Computed values

Calculations on KAg2SiTe4 in I-42m with DFT (r2SCAN) yield a total magnetic moment per formula unit of 0.00 μB. With DFT (r2SCAN), we obtain for InWO4 in P2/c (remark: the magnetic order is undecided) a net moment of 0.00 μB per formula unit. With DFT (LDA), we obtain for V3In in Pm-3n, #223 a total magnetic moment of 0.00 μB per formula unit. With r²SCAN+U, we obtain for AgNiTc2O8 in C2/m, #12 a net magnetic moment of 1.00 μB/formula unit. Calculations on K2NaOI in Cmcm, #63 with r²SCAN+rVV10 yield a total magnetic moment per formula unit of 0.00 μB. With DFT (r2SCAN), we obtain for pseudowollastonite (monocalcium silicate) in C2/c, #15 a magnetic moment of 0.00 μB/formula unit. Calculations on skutterudite CeFe4P12 with revTPSS yield a total spin moment per formula unit of 0.00 μB. With DFT-PBE, we obtain for CrAsS8 in P1, #1 a magnetic moment of 0.00 μB per formula unit.